DFT results

With DD-RSH-CAM, we obtain for H at an interstitial site (Hᵢ) in wurtzite-derived Mg₂SbN₃ [Cmc2₁, orthorhombic] an E(+1/0) - E_VBM of 3.28 eV and a donor ionization energy (+1/0) of 0.04 eV. Calculations on interstitial F (Fᵢ) in cubic SrSnF₆ [Fm3̄m, cubic] with r2SCAN with HSE06 band edges yield an E(+1/0) - E_VBM of 1.29 eV, a donor ionization energy (+1/0) of 6.80 eV, an acceptor ionization energy (0/-1) of 2.94 eV and an E_CBM - E(0/-1) of 5.16 eV. With DFT-HSE06, we obtain for a N atom occupying an O lattice site (N_O) in cubic Y₂O₃ [Ia3̄, cubic] an E(+3/+2) - E_VBM of 1.11 eV, an E_CBM - E(+3/+2) of 4.54 eV, an acceptor ionization energy (0/-1) of 2.44 eV and an E_CBM - E(0/-1) of 3.21 eV. With r2SCAN+rVV10 with HSE06 band edges, we obtain for a S-on-Al antisite defect (S_Al) in monoclinic Ag₂Al₂Te₃S [C2, monoclinic] (remark: further charges may be stable) an E(-1/-2) - E_VBM of 1.49 eV, an E_CBM - E(-1/-2) of 0.66 eV, an E(-2/-3) - E_VBM of 1.74 eV and an E_CBM - E(-2/-3) of 0.41 eV.